First-principles data

compound  space group  system  functional  remark  result
Nd2Ti2O5S2  I4/mmm  interstitial H, in the growth that favours it most  r2SCAN with HSE06 band edges  -  charge-state 0 formation energy (EF at the VB maximum) 1.86 eV; charge-state -1 formation energy (EF at the VB maximum) 3.98 eV
YAlTeO6  P-31c, No. 163  N_O defect, under the most favorable growth conditions for the defect  r2SCAN with HSE06 band edges  further charges may be stable  charge-state +3 formation energy (EF at the VB maximum) 1.20 eV; charge-state +2 formation energy (EF at the VB maximum) 1.95 eV; charge-state +1 formation energy (EF at the VB maximum) 3.19 eV; charge-state 0 formation energy (EF at the VB maximum) 4.27 eV; charge-state -1 formation energy (EF at the VB maximum) 7.32 eV
inverse spinel magnesium orthostannate  Imma, No. 74  Li_Mg defect, at (0, 0.25, 0.64), Wyckoff 4e, for the growth condition that minimizes the defect's E_f  r2SCAN with HSE06 band edges  further charges may be stable  charge-state +1 formation energy (EF at the VB maximum) 2.32 eV; charge-state 0 formation energy (EF at the VB maximum) 1.68 eV; charge-state -1 formation energy (EF at the VB maximum) 3.32 eV
MgTa2Ir3Sb3  Cc, No. 9  O_Sb defect, 4a site (0.27, 0.42, 0.75), most favorable growth conditions for the defect  r2SCAN with HSE06 band edges  further charges may be stable  charge-state 0 formation energy (EF at the VB maximum) 6.67 eV; charge-state -1 formation energy (EF at the VB maximum) 6.86 eV; charge-state -2 formation energy (EF at the VB maximum) 7.80 eV; charge-state -3 formation energy (EF at the VB maximum) 8.28 eV
SrVO2(SeO3)F  Pbca, No. 61  Vac_Sr defect, under the most favorable growth conditions for the defect  r2SCAN with HSE06 band edges  -  charge-state +1 formation energy (EF at the VB maximum) 2.56 eV; charge-state 0 formation energy (EF at the VB maximum) 3.53 eV; charge-state -1 formation energy (EF at the VB maximum) 5.15 eV; charge-state -2 formation energy (EF at the VB maximum) 6.93 eV
Ag2Ga2TeSe3  C2, No. 5  N_Se defect, 2b position, fractional coordinates 0, 0.26, 0.5, optimal growth conditions for forming the defect  r2SCAN+rVV10 with HSE06 band edges  -  charge-state 0 formation energy (EF at the VB maximum) 2.96 eV; charge-state -1 formation energy (EF at the VB maximum) 2.99 eV
Li3SmSb2  P-3m1, No. 164  V_Li defect, 1a site (0, 0, 0), most favorable growth conditions for the defect  r2SCAN with HSE06 band edges  -  charge-state 0 formation energy (EF at the VB maximum) -0.06 eV; charge-state -1 formation energy (EF at the VB maximum) -0.05 eV
In2S3  I41/amd  In on S's site, site 16h at 0 0.01 0.08, in the growth that favours it most  r2SCAN with HSE06 band edges  further charges may be stable  charge-state +3 formation energy (EF at the VB maximum) -3.60 eV; charge-state +2 formation energy (EF at the VB maximum) -1.89 eV; charge-state +1 formation energy (EF at the VB maximum) -0.09 eV; charge-state 0 formation energy (EF at the VB maximum) 1.76 eV
Cu2ZnSiTe3S  Cm  Si vacancy, in the growth that favours it most  r2SCAN with HSE06 band edges  -  charge-state +2 formation energy (EF at the VB maximum) 2.07 eV; charge-state +1 formation energy (EF at the VB maximum) 2.32 eV; charge-state -4 formation energy (EF at the VB maximum) 5.57 eV
B-type Sc2O3  C2/m  Mg on Sc's site, site 4i at 0.47 0 0.18, in the growth that favours it most  r2SCAN with HSE06 band edges  -  charge-state +1 formation energy (EF at the VB maximum) 1.30 eV; charge-state 0 formation energy (EF at the VB maximum) 1.61 eV; charge-state -1 formation energy (EF at the VB maximum) 2.42 eV
LaHPo  P-6m2, No. 187  V_H defect, under the most favorable growth conditions for the defect  r2SCAN with HSE06 band edges  -  charge-state +1 formation energy (EF at the VB maximum) -1.59 eV; charge-state 0 formation energy (EF at the VB maximum) 0.02 eV; charge-state -1 formation energy (EF at the VB maximum) 2.50 eV
Sr2ZnBiP  P21/m  Bi on P's site, in the growth that favours it most  r2SCAN+rVV10 with HSE06 band edges  -  charge-state +1 formation energy (EF at the VB maximum) 1.44 eV; charge-state 0 formation energy (EF at the VB maximum) 0.99 eV
Ba2LaSbO6  R-3, No. 148  Mg_La defect, under the most favorable growth conditions for the defect  r2SCAN with HSE06 band edges  -  charge-state 0 formation energy (EF at the VB maximum) 1.44 eV; charge-state -1 formation energy (EF at the VB maximum) 2.50 eV
Ba2In2O5  Ima2  Mg on In's site, site 4b at 0.25 0.56 0.03, in the growth that favours it most  r2SCAN with HSE06 band edges  further charges may be stable  charge-state +1 formation energy (EF at the VB maximum) 1.75 eV
LaTa3O9  C2/m, No. 12  Ta_La defect, under the most favorable growth conditions for the defect  r2SCAN with HSE06 band edges  further charges may be stable  charge-state +2 formation energy (EF at the VB maximum) -4.23 eV; charge-state +1 formation energy (EF at the VB maximum) -1.32 eV
ordered GeSe0.5S0.5  Pmc21, No. 26  V_Ge defect, 2b position, fractional coordinates 0.5, 0.36, 0.25, optimal growth conditions for forming the defect  r2SCAN+rVV10 with HSE06 band edges  -  charge-state -2 formation energy (EF at the VB maximum) 1.87 eV